DFT results

| crystal | symmetry | method | E<sub>form</sub> [eV/atom] |
|---|---|---|---|
| Cr<sub>2</sub>Si<sub>4</sub>O<sub>11</sub> | R3, #146 | r2SCAN+U | -2.87 |